DFT results

With HSE06 hybrid DFT, we obtain for electrons in ErCl3 (space group C2/m) a maximum S²σ/τ at 300 K of 15 ×10¹⁰ W/(m K² s), a maximum S²σ/τ at 600 K of 33 ×10¹⁰ W/(m K² s) and a maximum S²σ/τ at 900 K of 45 ×10¹⁰ W/(m K² s). With r2SCAN meta-GGA, we obtain for La<sub>2</sub>Cu<sub>4</sub>GaAl (space group P-3m1) a reflectance at 450 nm of 47 %, a reflectance at 550 nm of 58 %, a reflectance at 633 nm of 61 % and a reflectance at 650 nm of 62 %. Calculations on Ge substituting for Ga in Mg9InGa2 (space group P4/mmm) (1 in 8) with r²SCAN-L (remark: doubtful: it includes the strain energy of another functional's geometry) yield a substitution energy E<sub>sub</sub> of 0.04 eV. Calculations on Bi<sub>2</sub>MgAlO<sub>6</sub> (space group P2<sub>1</sub>/c) with r2SCAN meta-GGA yield a Fermi-level density of states g(E<sub>F</sub>) in the presence of SOC of 0.41 per eV per atom.